We ran LDA on Na7LiS4 (sodium lithium sulfide) in P-43m, cubic and found that its volume of the unit cell (12 atoms) is 254.0 Å³.

When Sr7Y6SeF30 in R-3, rhombohedral is calculated with r2SCAN, the volume of the unit cell (hexagonal axes) is 1786 Å³ and the number of atoms in the cell is 132.

When Pb2Sn2Te2SSe in Cm is calculated with PET-OMAD-S (machine-learned potential), the volume of the unit cell is 464.6 Å³ and the number of formula units Z is 2.

We ran PET-MAD-S 1.6 (machine-learned potential) on MgCdSe2 (magnesium cadmium selenide) in P1, triclinic and found that its volume of the unit cell is 215.0 Å³ and its number of atoms in the cell is 8.

We ran PET-OMat-S (machine-learned potential) on ZrNbC2 in P-6m2 and found that its volume of the unit cell is 50.59 Å³, its number of formula units Z is 1 and its volume per atom is 12.65 Å³.

When silver(I) selenate (Ag2SeO4) in Fddd, orthorhombic is calculated with r2SCAN, the volume of the unit cell is 826.1 Å³, the number of atoms in the cell is 56 and the volume per atom is 14.75 Å³.

When SrCa5SnGeO2 in Amm2, orthorhombic is calculated with SevenNet-0 (machine-learned potential), the volume of the unit cell is 457.7 Å³, the number of formula units Z is 2 and the volume per atom is 22.89 Å³.

We ran r2SCAN on K2Pd3Se4 in Fmmm and found that its volume of the unit cell (Z = 4) is 933.7 Å³.